Simulation summary

crystal, space group, case, functional, result
Hf3Se2, I4/mmm, "scheme: MBD-FI, parts: layers", HSE06+TS, exfoliation energy per unit area (HSE06+TS-vdW) 73.5 meV/Å²
AgH2As3O9, P-1, -, r2SCAN, elastic constant C11 122 GPa; elastic constant C12 23.3 GPa; elastic constant C13 30.0 GPa; elastic constant C22 80.8 GPa; elastic constant C23 19.6 GPa; elastic constant C33 63.3 GPa